DFT results

Q: What does PBEsol+D3(BJ) give for ordered GaSe0.75S0.25 [Cm] (Cm atomic arrangement with 50% mixed pairs) (remark: doubtful: it includes the strain energy of another functional's geometry)?
A: The total energy with respect to the Cm configuration with 39% unlike-atom pairs is -3.001 meV/atom.